DFT results

Pt<sub>5</sub>IrMo<sub>2</sub> (Amm2, No. 38) | r2SCAN | volume 15.2 Å³/atom